DFT results

- Sr₃AlSb₃ (#64), lithium dopant on a strontium site, site (0, 0.19, 0.15), multiplicity 8, Wyckoff letter f: r²SCAN+rVV10 with HSE06 band edges transition level above valence band (0/-1) 0.03 eV, transition level below conduction band (0/-1) 1.00 eV
- CuS4O13 (P21/c): r²SCAN+U+rVV10 formation energy -1.25 eV/atom
- FeAuSb₄ (#10): WC volume 22.8 Å³/atom
- YPd₂Al (#194), biaxial ε_∥ = +1%, (0001) plane: BLYP density of states within about 0.2 eV of the Fermi level 0.579 states/eV per atom, energy relative to the unstrained cell 1.719 meV/atom, mean in-plane stress, positive in tension 1.453 GPa
- AuInS (#14), holes: r²SCAN + spin-orbit coupling (remark: The undoped crystal's own electrons and holes change the coefficient by 10 μV/K or more up to 10¹⁸ per cm³ at 900 K, and the second set's often at heavier doping and lower temperature too. Those values hang on the gap, and on giving electrons and holes the same relaxation time. r2SCAN usually makes a gap too narrow. HSE06 gives these bands a gap of 1.37 eV) Seebeck coefficient at 900 K (doping 1e+18 per cm³) 649 μV/K, Seebeck coefficient at 900 K (doping 1e+19 per cm³) 503 μV/K, Seebeck coefficient at 900 K (doping 1e+20 per cm³) 309 μV/K, Seebeck coefficient at 900 K (doping 1e+21 per cm³) 134 μV/K
- Na₃Sr₂TaO₆ (#12): DFT-r2SCAN energy above hull 22 meV/atom, cohesive energy 5.30 eV/atom, density 5.05 g/cm³, formation energy with spin-orbit coupling -2.649 eV/atom
- MgZn2P2 (P-3m1): r²SCAN + spin-orbit coupling (remark: The undoped crystal's own electrons and holes change the coefficient by 10 μV/K or more up to 10¹⁸ per cm³ at 900 K, and the second set's often at heavier doping and lower temperature too. Those values hang on the gap, and on giving electrons and holes the same relaxation time. r2SCAN usually makes a gap too narrow. HSE06 gives these bands a gap of 1.22 eV) undoped Seebeck coefficient (a, 600 K) -485 μV/K, undoped Seebeck coefficient (a, 900 K) -347 μV/K, undoped Seebeck coefficient (c, 600 K) -432 μV/K, undoped Seebeck coefficient (c, 900 K) -241 μV/K
- MoTe₂(001) [P2₁/m] deposited on Ga(111) [Cmce]: r²SCAN+rVV10 work of separation 0.64 J/m², shortest distance across 2.73 Å, contact potential 0.36 eV
- Y₂GaC (#166): DFT-PBEsol lowest optical phonon at the zone centre (negative if imaginary) 96.70 cm⁻¹
- CuPdP₂O₇ (#15), evaluated at temperature T = 600 K: DFT-r2SCAN frequency below which heat is carried (50%) 55 cm-1, frequency below which heat is carried (90%) 214 cm-1
- Ca₂Pd₂O₅ (#26): DFT-r2SCAN density 5.56 g/cm³, energy above competing phases 85 meV/atom, cohesive energy 4.69 eV/atom
- Li₂BaBi₄O₁₂ (#12): r²SCAN+rVV10 volume 14.7 Å³/atom
- SrSn₂O₅ (#65): DFT-r2SCAN density 6.34 g/cm³, energy above competing phases 133 meV/atom, cohesive energy 4.93 eV/atom
- BaAgAs (#194), barium antisite on the silver site, in the growth limit that most favours this defect: r²SCAN+rVV10 with HSE06 band edges formation energy with Fermi level in mid gap 2.09 eV
- CdMn₇O₁₂ (#204): r²SCAN+U electrons per atom (filled shells, Cd 4d) 10, band centre from the Fermi level (filled shells, Cd 4d) -8.60 eV, electrons per atom (filled shells, Mn 3d) 4.9, band centre from the Fermi level (filled shells, Mn 3d) -4.69 eV, electrons per atom (filled shells, O 2p) 5.1, band centre from the Fermi level (filled shells, O 2p) -4.39 eV
- Nb₂MnBe₂Al (#63), double counting: fixed, bands: r2scan, kelvin: 600: r²SCAN+DMFT at 600 K with a fixed double counting magnetic ions' share of the states at the poorer edge of the gap by DMFT, taken as 0 if there is no gap or a wide band sets it 0.00 %